| Compound | Symmetry | System | Theory | Remark | Result |
|---|---|---|---|---|---|
| fergusonite LuTaO₄ | C2/c, monoclinic | Ta on the Lu site | r2SCAN, against HSE06's band edges | - | defect's donor level, below the conduction-band bottom 0.80 eV; defect's acceptor level, above the valence-band top 5.18 eV; defect's deepest level, from the nearer band edge 1.77 eV |
| MgZn₂Te₃ | Cc, monoclinic | Al at an interstitial site | r2SCAN+rVV10, against HSE06's band edges | - | defect's donor level, below the conduction-band bottom 0.40 eV; defect's acceptor level, above the valence-band top 2.19 eV; defect's deepest level, from the nearer band edge 0.72 eV |
| PdSe | P4₂/mbc, tetragonal | C at an interstitial site | r2SCAN, against HSE06's band edges | - | defect's donor level, below the conduction-band bottom 0.14 eV; defect's deepest level, from the nearer band edge 0.14 eV |
| vysotskite (PdS) | P42/m | interstitial H | a hydrogen-like model (on r2SCAN's band mass) | a hydrogen-like estimate | defect's donor level, below the conduction-band bottom 0.02 eV; defect's deepest level, from the nearer band edge 0.02 eV |
| MgHg3Se4 | P-43m | interstitial Li | a hydrogen-like model (on r2SCAN+rVV10's band mass) | a hydrogen-like estimate | defect's donor level, below the conduction-band bottom 0.00 eV; defect's deepest level, from the nearer band edge 0.00 eV |
| Zn2SiO4 | Pbca | N on O's site | r2SCAN, against HSE06's band edges | - | defect's donor level, below the conduction-band bottom 3.77 eV; depth of N's deepest level 2.10 eV; defect's acceptor level, above the valence-band top 2.55 eV |
| double perovskite Ba2YSbO6 | Fm-3m | interstitial H | r2SCAN, against HSE06's band edges | - | defect's donor level, below the conduction-band bottom 1.70 eV; defect's deepest level, from the nearer band edge 1.70 eV; defect's acceptor level, above the valence-band top 4.03 eV; formation energy of interstitial H⁺ at the valence-band top, from H2 gas -1.34 eV |
| Bi4GeSe7 | P-3m1 | interstitial P | r2SCAN+rVV10, against HSE06's band edges | - | defect's donor level, below the conduction-band bottom 0.14 eV; defect's acceptor level, above the valence-band top 0.71 eV; defect's deepest level, from the nearer band edge 0.14 eV |
| W₂SiSe₆ | Aem2, orthorhombic | H at an interstitial site | r2SCAN+rVV10, against HSE06's band edges | - | defect's donor level, below the conduction-band bottom 0.95 eV; defect's acceptor level, above the valence-band top 1.06 eV; defect's deepest level, from the nearer band edge 0.95 eV; formation energy of interstitial H⁺ at the valence-band top 0.66 eV |
| chalcopyrite ZnSiAs₂ | I-42d, tetragonal | H at an interstitial site | r2SCAN, against HSE06's band edges | - | defect's donor level, below the conduction-band bottom 0.98 eV; defect's acceptor level, above the valence-band top 0.78 eV; defect's deepest level, from the nearer band edge 0.78 eV; formation energy of interstitial H⁺ at the valence-band top 1.15 eV |
| Bi₂Ge₃O₉ | P6₃/m, hexagonal | Co incorporated on the Ge sublattice | r2SCAN, against HSE06's band edges | - | defect's donor level, below the conduction-band bottom 4.17 eV; peak of the defect's emission 1.94 eV; defect's classical barrier to capture 1.10 eV |
| orthorhombic YF₃ | - | Se at an interstitial site | r2SCAN, against HSE06's band edges | - | defect's donor level, below the conduction-band bottom 5.85 eV; defect's acceptor level, above the valence-band top 5.97 eV; defect's deepest level, from the nearer band edge 4.41 eV |